DFT results

Formula & Symmetry & Method & Result \\
\hline
CoF$_{2}$ & P4$_{2}$/mnm & DFT-r2SCAN & cell volume (Z = 2) 69.24 Å³ \\
BaHfN$_{2}$ & P4/nmm & DFT-PBEsol & cell volume 140.0 Å³; number of formula units Z 2 \\
CsHfI$_{3}$ & P6$_{3}$/mmc & MACE-MPA-0 (machine-learned potential) & cell volume 418.9 Å³; number of formula units Z 2 \\
V$_{5}$GaC$_{2}$ & Immm & DFT-r2SCAN & cell volume 181.0 Å³; number of formula units Z 2; volume per atom 11.31 Å³ \\
La2Ag3Ni & Pmm2 & DFT-HSE06 & cell volume (6 atoms) 144.0 Å³ \\
Hf2TiPd2Ni2Sb4 & Pm & PET-OMat-S (machine-learned potential) & cell volume (Z = 1) 214.5 Å³ \\
Bi$_{4}$Ge$_{3}$O$_{12}$ & I$\bar{4}$3d & r2SCANh & cell volume 1167 Å³; number of formula units Z 4 \\
Li$_{3}$MoSe$_{3}$F$_{3}$ & R3 & DFT-r2SCAN & cell volume (hexagonal axes) 502.6 Å³; number of atoms in the cell 30 \\